With DFT-r2SCAN, we obtain for Y3Ni2Ge4 (C2/m) a Ge 4p electron count per atom (filled states) of 3.1 and a germanium 4p band centre (filled states only, Fermi level at zero) of -2.95 eV.